Calculated properties

## AgBi2O4 [P4/ncc]
r²SCAN results
main component Vzz of the EFG tensor at Ag: 10.1 ×10²¹ V/m²
asymmetry parameter of the electric field gradient at Ag: 0.00
main component Vzz of the EFG tensor at Bi: -60.8 ×10²¹ V/m²
asymmetry parameter of the electric field gradient at Bi: 0.47
abs(CQ) for Bi: 620 MHz
highest-frequency Bi NQR line: 102 MHz

## ScPd8Te2 [Immm]
r²SCAN results
worst-axis resistivity scaling figure of merit ρ0 × λ: 24.0 ×10⁻¹⁶ Ω m²

## MnPt₉Ge₂ [P4/mmm, #123]
r²SCAN results
N(EF): 0.57 per eV per atom

## Rb₂AgGdCl₆ [Fm3̄m, #225]
r2SCAN+rVV10 results
mean Bader atomic volume of rubidium: 31.4 Å^3
mean Bader atomic volume of silver: 18.1 Å^3
mean Bader atomic volume of gadolinium: 15.6 Å^3
mean Bader atomic volume of chlorine: 33.5 Å^3

## MgZnCd₂Te₄ [Cm, #8], (010) plane strained biaxially by +3%, remaining dimensions unchanged
evGW0@PBEsol results
calculated smallest direct gap: 1.622 eV

## ZrCoNi₄ [F4̄3m, #216]
r²SCAN results
N(EF): 0.62 per eV per atom

## Rb₃NaMnCl₆ [R3̄m, #166]
r2SCAN+U+rVV10 results
main component Vzz of the EFG tensor at Cl: 4.01 ×10²¹ V/m²
asymmetry parameter of the electric field gradient at Cl: 0.04
abs(CQ) for Cl: 7.92 MHz
highest-frequency Cl NQR line: 3.96 MHz

## NbRuPtGa [I4̄m2, #119], Mössbauer hyperfine parameters of 99Ru
r²SCAN results
ruthenium isomer shift referenced to metallic ruthenium: -0.38 mm/s
eQV_zz(Ru): -0.19 mm/s
main component Vzz of the EFG tensor at Ru: -2.40 ×10²¹ V/m²
asymmetry parameter of the electric field gradient at Ru: 0.00